DFT-PBEsol gives tetragonal SnInCu<sub>2</sub>Ag<sub>2</sub> (space group No. 107) (on the lattice of Pd2Cu2InSn) a frequency of the lowest Γ-point optical mode (negative values denote imaginary frequencies) of 71.91 cm⁻¹.